HSE06 run on hexagonal As2AuBa2Li (space group P-6m2) finished: unit cell volume (6 atoms) = 163.6 Å³
PBEsol run on Nb2WAl (space group P4/mmm) finished: unit cell volume (4 atoms) = 66.21 Å³
r2SCAN run on HfTi5C4 (space group Cm) finished: unit cell volume (20 atoms) = 252.0 Å³, volume per atom = 12.60 Å³
PET-MAD-S 1.6 (machine-learned potential) run on Rh7Al3 (space group C2/m) finished: unit cell volume (20 atoms) = 271.3 Å³
r2SCAN run on monoclinic N4Ta2Zr (space group C2/m) finished: unit cell volume = 171.9 Å³, number of atoms in the cell = 14
r2SCAN run on monoclinic Co4HfSi4Zr (space group C2/m) finished: unit cell volume = 263.2 Å³, number of atoms in the cell = 20
MACE-MPA-0 (machine-learned potential) run on trigonal O6SnSrTe (space group P312) finished: unit cell volume (9 atoms) = 137.5 Å³, volume per atom = 15.28 Å³
r2SCAN+U run on monoclinic CoFeO4Si (space group Cc) finished: unit cell volume (28 atoms) = 324.8 Å³, volume per atom = 11.60 Å³